Simulation summary

Calculations on NaLiSiAs2 (C2/m) with r2SCAN yield an E_above_hull of 46 meV per atom, a cohesive energy per atom of 3.08 eV atom⁻¹ and a mass density of 3.25 g/cm³.

With r²SCAN+rVV10, we obtain for C14H18O2 (P-1) an E_above_hull of 159 meV per atom, a cohesive energy per atom of 4.74 eV atom⁻¹ and a mass density of 1.37 g/cm³.

With r²SCAN+U, we obtain for Sr4Fe4O11 (Pnnm) an E_above_hull of 26 meV per atom and a mass density of 5.34 g/cm³.

With r2SCAN, we obtain for ZnBeS2 (P3m1) an E_above_hull of 56 meV per atom, a cohesive energy per atom of 3.84 eV atom⁻¹ and a mass density of 3.38 g/cm³.

Calculations on BaAg2OsBr8 (P-1) with r²SCAN+rVV10 yield an E_above_hull of 50 meV per atom, a cohesive energy per atom of 3.24 eV atom⁻¹, a mass density of 5.70 g/cm³ and an E_form (SOC) of -0.828 eV atom⁻¹.

With r²SCAN+rVV10, we obtain for BaCa2MgCl8 (P2/m) an E_above_hull of 72 meV per atom, a cohesive energy per atom of 4.23 eV atom⁻¹ and a mass density of 2.61 g/cm³.

With r²SCAN+rVV10, we obtain for C16H13BrN2O4S (P-1) an E_above_hull of 254 meV per atom, a cohesive energy per atom of 5.06 eV atom⁻¹ and a mass density of 1.79 g/cm³.

Calculations on Na2BaNpCl8 (P2/m) with r²SCAN+U yield an E_above_hull of 69 meV per atom and a mass density of 3.13 g/cm³.

With r²SCAN+rVV10, we obtain for RbCaLaCl6 (P-31c) an E_above_hull of 74 meV per atom, a cohesive energy per atom of 4.35 eV atom⁻¹ and a mass density of 2.60 g/cm³.

With r2SCAN, we obtain for La4As2O3S6 (Iba2) an E_above_hull of 0.0 meV per atom, a cohesive energy per atom of 5.43 eV atom⁻¹ and a mass density of 4.58 g/cm³.

With r²SCAN+rVV10, we obtain for BaAl4Te7 (Pc) an E_above_hull of 28 meV per atom, a cohesive energy per atom of 3.70 eV atom⁻¹, a mass density of 4.69 g/cm³ and an E_form (SOC) of -0.800 eV atom⁻¹.

With r²SCAN+rVV10, we obtain for C13H14N2O (P-1) an E_above_hull of 156 meV per atom, a cohesive energy per atom of 4.96 eV atom⁻¹ and a mass density of 1.37 g/cm³.

Calculations on LiCdCl3 (P2_1/m) with r²SCAN+rVV10 yield an E_above_hull of 19 meV per atom, a cohesive energy per atom of 3.07 eV atom⁻¹ and a mass density of 3.42 g/cm³.

With r2SCAN, we obtain for K4Ti3S14 (C2/c) an E_above_hull of 0.0 meV per atom, a cohesive energy per atom of 3.96 eV atom⁻¹ and a mass density of 2.44 g/cm³.

With r2SCAN, we obtain for RbV2O4(IO3)3 (Ima2) an E_above_hull of 1 meV per atom, a cohesive energy per atom of 3.94 eV atom⁻¹, a mass density of 4.43 g/cm³ and an E_form (SOC) of -1.259 eV atom⁻¹.

With r²SCAN+U, we obtain for A-phase VO2 (P4/ncc) an E_above_hull of 15 meV per atom and a mass density of 4.03 g/cm³. Experimentally, VO2 (P21/c) has a density of 4.65 g/cm³ (specific gravity).